La4InAgS8 (F-43m, no. 216) by HSE06 -> volume of the unit cell 1613 Å³, number of formula units Z 4
Zr3AuN (Pm-3m) by PET-OMat-S (machine-learned potential) -> volume of the unit cell (5 atoms) 88.52 Å³
PbPtO4 (P2/m, no. 10) by SevenNet-l3i5 (machine-learned potential) -> volume of the unit cell (Z = 1) 79.46 Å³
Na2LiGaSb2 (Ibam, no. 72) by r²SCAN+rVV10 -> volume of the unit cell 599.0 Å³, number of atoms in the cell 24
AuSnBi (P3m1, no. 156) by PET-OMat-S (machine-learned potential) -> volume of the unit cell (Z = 1) 82.54 Å³, volume per atom 27.51 Å³
C15 Laves phase TaV2 by r²SCAN+D3 -> volume of the unit cell (24 atoms) 351.8 Å³
CoB (Pnma) by HSEsol -> volume of the unit cell (8 atoms) 58.24 Å³, volume per atom 7.280 Å³
TiVAl2 (P4/mmm, no. 123) by GAM -> volume of the unit cell (Z = 1) 59.67 Å³, volume per atom 14.92 Å³
LaNiCuSi2 (I-4m2, no. 119) by r2SCAN -> volume of the unit cell 166.1 Å³, number of atoms in the cell 10
La3N2 (P-3m1, no. 164) by r²SCAN+rVV10 -> volume of the unit cell 114.9 Å³, number of formula units Z 1, volume per atom 22.99 Å³
double perovskite Sr2InOsO6 by r2SCAN -> volume of the unit cell 262.8 Å³, number of atoms in the cell 20
Ga2TeS4 (C2/m, no. 12) by r²SCAN+D3(BJ)-ATM+SOC -> volume of the unit cell (14 atoms) 333.0 Å³
bcc Nb by PBE -> volume of the unit cell (2 atoms) 36.30 Å³
Hf2NbC2 (R-3m) by r²SCAN-L -> volume of the unit cell (hexagonal axes) 213.0 Å³, number of formula units Z 3
La2Ag6AlGa3 (P-6m2, no. 187) by r2SCAN -> volume of the unit cell (12 atoms) 244.0 Å³
Sr2GaGeN (P21/m, no. 11) by PET-OMat-S (machine-learned potential) -> volume of the unit cell 239.2 Å³, number of atoms in the cell 10
NbAl (I41/amd, no. 141) by PBE -> volume of the unit cell 135.5 Å³, number of formula units Z 4
CoCu2Sn4 (C2/m, no. 12) by HSE12 -> volume of the unit cell 261.1 Å³, number of atoms in the cell 14
ZrMoSi4C6 (Pmm2, no. 25) by HSE12s -> volume of the unit cell 138.2 Å³, number of formula units Z 1, volume per atom 11.51 Å³
CrB-type ThPt by PBE -> volume of the unit cell 198.7 Å³, number of atoms in the cell 8
ZrZnAl2 (Cmmm, no. 65) by PBEsol -> volume of the unit cell (8 atoms) 131.6 Å³
millerite (NiS) (R3m) by PET-OMat-S (machine-learned potential) -> volume of the unit cell (hexagonal axes) 247.8 Å³, number of atoms in the cell 18, volume per atom 13.77 Å³
Y2Mo3O12 (P-421m, no. 113) by r2SCAN -> volume of the unit cell (34 atoms) 573.2 Å³
MnCo2Sn (Fm-3m, no. 225) by PET-OMat-S (machine-learned potential) -> volume of the unit cell (Z = 4) 214.7 Å³
Eu3SnO (Pm-3m, no. 221) by r2SCAN -> volume of the unit cell (Z = 1) 125.4 Å³, volume per atom 25.08 Å³
GaB3As4 (P-43m, no. 215) by TPSS -> volume of the unit cell (Z = 1) 128.5 Å³
LaAgPdAu (Pmmm, no. 47) by PET-OMAD-S (machine-learned potential) (remark: doubtful: it relaxed to a cell whose proportions differ from the given one's by over 8%) -> volume of the unit cell 82.22 Å³, number of formula units Z 1
ordered SnS1.75Se0.25 (Cm, no. 8) by MACE-MPA-0+D3(BJ) (machine-learned potential) -> volume of the unit cell (24 atoms) 542.9 Å³
Mn3CoNi4 (Cmmm, no. 65) by PBE -> volume of the unit cell (16 atoms) 191.0 Å³, volume per atom 11.94 Å³
UMgSn (P4/nmm) by PBE -> volume of the unit cell 153.0 Å³, number of formula units Z 2, volume per atom 25.50 Å³
MnFe2Pt4Ni5 (Pmmm) by PET-OMat-S (machine-learned potential) -> volume of the unit cell 155.2 Å³, number of atoms in the cell 12
Nb2W4Mo (Fmm2, no. 42) by PBE -> volume of the unit cell 463.7 Å³, number of formula units Z 4